Computed values

Within r2SCAN with HSE06 band edges, S on O's site in rutile SnO2 (P42/mnm) (in the growth that favours it most) (remark: further charges may be stable) is found to have a formation energy with the Fermi level at midgap of 2.43 eV. NbRhSe$_4$ (Pmn2$_1$) was studied in r2SCAN+rVV10, where its average Bader volume per Rh atom equals 14.9 Å³, its average Bader volume per Nb atom equals 12.8 Å³ and its average Bader volume per Se atom equals 25.7 Å³. NiPdTe$_4$ (P2/m) was studied in HSE06 hybrid DFT, where its calculated E$_g$ (with SOC) equals 0.00 eV. The As$_\text{S}$ defect in AsSF (P2$_1$/m) was studied in r2SCAN+rVV10 with HSE06 band edges, where its ZPL position for electron capture by a center of charge 0 equals 1.32 eV, its Franck-Condon shift d$_{FC}$ for capture of an electron by a center of charge 0 equals 0.40 eV, its average vibrational quantum for electron capture by a centre of charge 0 equals 35 meV, its S (Huang–Rhys, lower bound) for e⁻ capture at q = 0 equals 11.4, its classical energy barrier to non-radiative electron capture by the defect in charge state 0 equals 0.53 eV and its emission maximum assuming radiative electron capture by a center of charge 0 equals 0.92 eV. Within r2SCAN+rVV10 and r2SCAN, Cs2YbCl4 (I4/mmm) is found to have a conduction-band Fröhlich electron–phonon coupling constant of 3.99, an E$_b$ (electron polaron) of 73 meV, a polaron effective mass m*$_p$ (electron) of 1.1 mₑ, a hole–LO-phonon Fröhlich coupling α$_h$ of 25.0 and an average ħω_LO of 17 meV. FeBO$_3$ (P2$_1$/c) was studied in r2SCAN+U, where its distance between the nearest boron and oxygen atoms equals 1.44 angstrom and its distance between the nearest iron and oxygen atoms equals 1.89 angstrom. Within DFT-LDA, IrAl$_5$ (Pmmm) is found to have a calculated VBM–CBM gap of 0.0 eV. Within GW (G0W0 from r2SCAN), rock-salt CaPo (start: r²SCAN) is found to have a calculated VBM–CBM gap of 2.9 eV. The v$_\text{F}$ defect in Ag$_2$PO$_3$F (C2/c) (at the chemical potential limit most favorable to the defect) was studied in r2SCAN with HSE06 band edges, where its formation energy in the +1 charge state with the Fermi level at the valence band maximum equals 0.63 eV, its formation energy in the 0 charge state with the Fermi level at the valence band maximum equals 2.17 eV and its formation energy in the -1 charge state with the Fermi level at the valence band maximum equals 3.88 eV. Within DFT (PBEsol), MoMnIr$_2$ (P4/mmm) is found to have a second-order elastic constant C$_{12}$ of 222.5 GPa, a second-order elastic constant C$_{13}$ of 222.6 GPa, a second-order elastic constant C$_{33}$ of 535.8 GPa, a second-order elastic constant C$_{44}$ of 237.5 GPa, a maximum atom-resolved spin moment of 1.745 μ_B and a Poisson's ratio (Hill) of 0.240. Within r2SCAN meta-GGA, Y$_2$Pd$_3$AlSi$_4$ (P-4m2) is found to have a volume of 17 Å3/atom. Within r2SCAN+rVV10, Au$_2$Sn$_2$Sb (Cc) is found to have a N(E$_F$) of 0.39 per eV per atom. A (100) slab of CaZnGa$_3$ (I4mm) (4.1 Å thick film) was studied in HSEsol (remark: doubtful: it includes the strain energy of another functional's geometry), where its specific surface energy equals 1.0 J/m². Pb$_2$AlUS$_6$ (P2$_1$/c) was studied in r2SCAN meta-GGA, where its net magnetization equals 0.0 μ_B/atom. Within DFT (PBEsol), Na$_2$CaSnBr$_6$ (R3) is found to have a directionally averaged hole effective mass (harmonic mean) of 3.910 mₑ, a Hill-averaged shear modulus G$_H$ of 7.34 GPa, a VRH Young's modulus of 19.80 GPa, a second-order elastic constant C$_{11}$ of 30.29 GPa and a second-order elastic constant C$_{12}$ of 17.17 GPa. Within OFR2, the v$_\text{Pt}^{0}$ defect (site 1 of 3) in Sn$_2$Pt$_3$S$_3$Se$_7$ (P3m1) (45-atom cell, chemical potentials of the pure elements) (remark: doubtful: it includes the strain energy of another functional's geometry) is found to have a formation enthalpy of 3.8 eV. Within r2SCAN meta-GGA, a (20-21) slab of CoRu$_7$ (P-6m2) is found to have a specific surface energy of 3.0 J/m². Within r2SCAN meta-GGA, La4Hf3O12 (P-1) is found to have a 11 component of the elastic stiffness tensor in Voigt notation of 259 GPa, a 12 component of the elastic stiffness tensor in Voigt notation of 124 GPa, a 13 component of the elastic stiffness tensor in Voigt notation of 115 GPa, a 22 component of the elastic stiffness tensor in Voigt notation of 224 GPa, a 23 component of the elastic stiffness tensor in Voigt notation of 114 GPa and a 33 component of the elastic stiffness tensor in Voigt notation of 229 GPa. SrCaPt$_2$Ga$_4$ (Amm2) was studied in r2SCAN meta-GGA, where its maximum ρλ over the transport axes equals 22.5 ×10⁻¹⁶ Ω m². Within r2SCAN meta-GGA, Sc$_4$ZnSnO (Cmcm) is found to have an O-site V$_{zz}$ of 3.23 ×10²¹ V/m², an asymmetry parameter η of the O EFG tensor of 0.01, an O quadrupolar coupling constant C$_Q$ (absolute value) of 2.00 MHz and a highest NQR transition frequency for O of 0.600 MHz. EuZn$_2$Sb$_2$ (P-3m1) was studied in r2SCAN+rVV10, where its CIE L* equals 72, its CIE 1976 a* coordinate equals 0.00, its b* (CIELAB color) equals -2 and its CIELAB chroma equals 2. omega-Zr was studied in r2SCAN meta-GGA, where its CIE L* equals 80, its CIE 1976 a* coordinate equals 0.00, its b* (CIELAB color) equals -1 and its CIELAB chroma equals 1. SrAu$_2$SnS$_4$ (I222) was studied in r2SCAN+rVV10, where its E$_{hull}$ equals 57 meV/atom, its atomisation energy per atom equals 3.97 eV/atom, its crystal density equals 6.07 g/cm³ and its formation energy with SOC equals -0.791 eV/atom. Within r2SCAN meta-GGA, a (111) slab of TiWBC (Cmcm) is found to have a vacuum work function of 4.3 eV.